Compound; Symmetry; Case; Method; Result
monoclinic K₂Co(SeO₄)₂·6H₂O; P2₁/c, No. 14; -; r2SCAN+U; "me* (DOS) 0.50 mₑ; electron effective density of states (Nc) at 300 K 8.9e+18 cm^-3; energy separation to the next conduction band of the same spin 0.16 eV; ΔE from CBM to opposite-spin CBM 0.02 eV; mh* (DOS) 20 mₑ; valence band effective density of states Nv at 300 K 2.3e+21 cm^-3"
hexagonal Os₂B₃; P6₃/mmc, No. 194; -; GGA-PBEsol; mean atomic volume 9.5 Å³ per atom
V6CrGe; Amm2; -; r²SCAN; resistivity–mean free path product along the worst axis 16.2 ×10⁻¹⁶ Ω m²
ScY2AlO6; C2/m; -; HSE; mean atomic volume 11.2 Å³ per atom
cubic Hf₂MoPt; Fm3̄m, No. 225; -; r²SCAN; mean atomic volume 17.8 Å³ per atom
trigonal palladium(IV) oxide; P3̄m1, No. 164; -; LDA+U; average electron effective mass 0.80 mₑ
trigonal CsYHgBr₆; P312, No. 149; at 1 GPa; DFT-LDA; mean atomic volume 34.2 Å³ per atom
cubic MoGa₄; Im3̄m, No. 229; -; r²SCAN; "σ_abs/V for a small spherical nanoparticle in water at λ = 400–700 nm 9.0 μm²/μm³; σ_abs/V for a small spherical nanoparticle in water at λ = 700–1350 nm 3.0 μm²/μm³"